First-principles data

formula & symmetry & method & mean density of states in a window of roughly ±0.4 eV centred on E$_{F}$ [states/eV per atom] \\
\hline
Sc3As2 & Pnma & LDA & 0.853 \\